DFT results

r²SCAN gives ScCoI [F-43m] a unit cell volume (12 atoms) of 231.1 Å³. PBEsol predicts that Fe6O [P-31m] has a unit cell volume (Z = 1) of 74.34 Å³ and a volume per atom of 10.62 Å³. PBE predicts that Hf2N2S [P-3m1] has a unit cell volume (Z = 1) of 72.46 Å³. PET-OMat-S (machine-learned potential) predicts that Ti2Ga [P63/mmc] has a unit cell volume of 97.20 Å³ and a number of formula units Z of 2. r²SCAN gives USr2BaN4 [Fmm2] a unit cell volume of 597.1 Å³, a number of formula units Z of 4 and a volume per atom of 18.66 Å³. rev-vdW-DF2 predicts that TeI4 [I41/amd] has a unit cell volume of 3334 Å³ and a number of formula units Z of 16. r2SCAN+rVV10 predicts that K2NaGaP2 [Ibam] has a unit cell volume (24 atoms) of 597.6 Å³ and a volume per atom of 24.90 Å³. r²SCAN predicts that Al5CrV3 [Imm2] (remark: doubtful) has a unit cell volume of 266.8 Å³, a number of formula units Z of 2 and a volume per atom of 14.82 Å³. r²SCAN predicts that Zn2Pd2Y [I4/mmm] has a unit cell volume (10 atoms) of 180.4 Å³. r²SCAN gives LuCo5P3 [Pnma] a unit cell volume (36 atoms) of 424.1 Å³ and a volume per atom of 11.78 Å³. r2SCAN+rVV10 gives RuCdKCl6 [P312] a unit cell volume (Z = 1) of 244.8 Å³. r²SCAN predicts that Y2TeSeH2 [P-6m2] has a unit cell volume of 108.7 Å³ and a number of formula units Z of 1. r²SCAN predicts that GaAl3C3 [Pm] has a unit cell volume (14 atoms) of 162.9 Å³. MACE-MPA-0 (machine-learned potential) predicts that V3GeS8 [Immm] has a unit cell volume (24 atoms) of 433.0 Å³ and a volume per atom of 18.04 Å³. vdW-DF-cx predicts that CdKCl3 [Pm-3m] has a unit cell volume of 136.5 Å³ and a number of atoms in the cell of 5. r²SCAN gives InY3O [Pm-3m] a unit cell volume (5 atoms) of 108.7 Å³.